First-principles data

Crystal; Symmetry; Functional; Result
Ga3AlN2P2; Cm; r2SCAN; "unit cell volume (16 atoms) 244.5 Å³; volume per atom 15.28 Å³"
TiNbAl4; Amm2; MACE-MPA-0 (machine-learned potential); "volume of the unit cell 191.1 Å³; number of formula units Z 2"
LiAlGe; P4/nmm; PBEsol; "unit cell volume 107.7 Å³; number of formula units Z 2; volume per atom 17.96 Å³"
mixed-valence perovskite CsAuI₃; -; PBEsol; "unit-cell volume 786.7 Å³; number of atoms in the cell 20"
wurtzite GaP; P63mc; RPBE; unit cell volume (4 atoms) 87.13 Å³
Hg₂SbPO₄I₂; Pm; r2SCAN+D3(BJ); unit cell volume (Z = 1) 216.6 Å³
YPtSb; F-43m; PET-OMat-S (machine-learned potential); "unit-cell volume 289.5 Å³; number of formula units Z 4"
Ba2PbS3; P-3m1; PET-OMAD-S (machine-learned potential); volume of the unit cell (Z = 1) 179.2 Å³
rubidium cobalt manganese sulfide (RbCoMnS₃); C222₁; r2SCAN; unit cell volume (24 atoms) 581.3 Å³
Mn2FeIr2CoAl2; P-4m2; PET-OMat-S (machine-learned potential); "unit cell volume (8 atoms) 102.0 Å³; volume per atom 12.75 Å³"
SrGa2; I41/amd; LDA; "cell volume V 284.8 Å³; number of atoms in the cell 12"
Ni2AgCu3; P4/mmm; vdW-DF3-opt1; unit cell volume (Z = 1) 71.67 Å³
L10 PdPt; P4/mmm; EAM (force field); "conventional cell volume 29.49 Å³; number of formula units Z 1"
HfVN2; P-6m2; PET-OMat-S (machine-learned potential); "unit cell volume 40.47 Å³; number of atoms in the cell 4"
scandium tantalum beryllium carbide (Sc₂Ta₆Be₂C₉); R-3m; r2SCAN; conventional cell volume (hexagonal axes, Z = 3) 609.9 Å³
cobalt sulfide (Co₂S); Cmcm; r2SCAN+D3(BJ); "volume of the unit cell 162.2 Å³; number of atoms in the cell 12"
lithium magnesium bromide (Li₂MgBr₄); Cmmm; PBEsol; "cell volume 320.9 Å³; number of formula units Z 2"
coesite (SiO2); C2/c; MACE-MPA-0 (machine-learned potential); "cell volume V 570.4 Å³; number of atoms in the cell 48"
MgCo₂Sn intermetallic; P4/mmm; HSE06; cell volume (4 atoms) 54.56 Å³
Cs3Tl2GaO6; C2/m; MACE-MPA-0 (machine-learned potential); cell volume V (Z = 2) 426.5 Å³
manganese iron germanide (MnFe₃Ge₈); C222; PET-OMat-S (machine-learned potential); unit cell volume (24 atoms) 350.8 Å³
InGa₅Al₂P₂As₆; Fmm2; PBEsol; unit cell volume (64 atoms) 1453 Å³
hafnium tungsten sulfide (HfW₁₇S₃₆); P-6m2; optB86b-vdW; "unit cell volume 979.6 Å³; number of atoms in the cell 54"
rhodium(IV) fluoride (RhF₄); Fdd2; r2SCAN; volume of the unit cell (Z = 8) 502.4 Å³